Simulation summary

BiSbSe3 (Cm) was studied in rev-vdW-DF2, where its unit-cell volume equals 865.1 Å³ and its number of formula units Z equals 6.
Within r2SCAN+rVV10, As1 In1 S1 (Pnma, orthorhombic) is found to have a volume of the unit cell (Z = 4) of 296.0 Å³.
PdCuAuSn (Pmm2) was studied in MACE-MPA-0 (machine-learned potential), where its volume of the conventional unit cell (8 atoms) equals 134.8 Å³ and its volume per atom equals 16.86 Å³.
Within r2SCAN+D3(BJ), Bi1 Cs1 K1 Sc1 Te4 (P2/m, monoclinic) is found to have a volume of the conventional unit cell (Z = 1) of 289.9 Å³.
Within PET-MAD-S 1.6 (machine-learned potential), B1 C1 Sc10 (C2/m, monoclinic) is found to have a unit cell volume of 529.3 Å³ and a number of formula units Z of 2.
Co1 Mg5 Ni2 O8 (P4/mmm, tetragonal) was studied in r2SCAN+rVV10 (remark: not the ground state), where its volume of the unit cell (Z = 1) equals 147.5 Å³.
Within r2SCAN, O1 Y4 Zn2 (C2/m, monoclinic) is found to have a unit-cell volume of 305.3 Å³, a number of atoms in the cell of 14 and a volume per atom of 21.81 Å³.
TlAuUS3 (Cmcm) was studied in r2SCAN+rVV10, where its cell volume V (Z = 4) equals 595.2 Å³.
ditantalum pentoxide (Ta2O5) (Pmmn, orthorhombic) was studied in PET-MAD-S 1.6 (machine-learned potential), where its volume of the conventional unit cell equals 193.2 Å³ and its number of atoms in the cell equals 14.
Within r2SCAN, Cu4 Ga2 Mg3 (C2/m, monoclinic) is found to have a cell volume (18 atoms) of 287.3 Å³.
Within PBEsol, marcasite-type OsP2 (Pnnm) is found to have a volume of the unit cell of 87.32 Å³ and a number of formula units Z of 2.
Within OFR2, A15 V3Pd (Pm-3n, cubic) is found to have a unit cell volume of 107.9 Å³ and a number of atoms in the cell of 8.
Al2 Rh3 Zn1 (P-3m1, trigonal) was studied in r2SCAN, where its unit cell volume equals 79.14 Å³, its number of atoms in the cell equals 6 and its volume per atom equals 13.19 Å³.
Ni2 Ru2 W1 (Fmm2, orthorhombic) was studied in MACE-MPA-0 (machine-learned potential), where its unit-cell volume equals 266.6 Å³ and its number of atoms in the cell equals 20.
Within HSE06, Ba3Sr2CaPd3Ag3 (C2) is found to have a unit-cell volume of 753.6 Å³, a number of atoms in the cell of 24 and a volume per atom of 31.40 Å³.
B2 La1 O6 Sc1 (C2, monoclinic) was studied in r2SCAN, where its unit cell volume (Z = 4) equals 468.8 Å³.
Within r2SCAN+rVV10, ScNbTc (P4/nmm) is found to have a volume of the conventional unit cell of 109.3 Å³, a number of formula units Z of 2 and a volume per atom of 18.22 Å³.
CdAt2 (R-3m) was studied in rVV10, where its conventional cell volume (hexagonal axes) equals 709.8 Å³ and its number of atoms in the cell equals 18.
Within r2SCAN, Mo1 Nb6 Pd1 (Cmmm, orthorhombic) is found to have a conventional cell volume of 276.4 Å³ and a number of atoms in the cell of 16.
B4 Cr1 Mn3 (Pm, monoclinic) was studied in PBE, where its unit cell volume equals 66.80 Å³, its number of atoms in the cell equals 8 and its volume per atom equals 8.350 Å³.
O6 Sn1 Ti2 (P-31m, trigonal) was studied in MACE-MPA-0 (machine-learned potential), where its unit cell volume (9 atoms) equals 100.5 Å³.
Au1 In8 Sb1 (C222, orthorhombic) was studied in PBE, where its unit cell volume (Z = 2) equals 550.8 Å³.
Within vdW-DF-cx, titanium triselenide (TiSe3) (P21/m, monoclinic) is found to have a unit cell volume of 180.0 Å³, a number of formula units Z of 2 and a volume per atom of 22.50 Å³.
Al1 Hf1 Pt1 (P-62m, hexagonal) was studied in PBEsol+SOC, where its cell volume equals 154.1 Å³ and its number of atoms in the cell equals 9.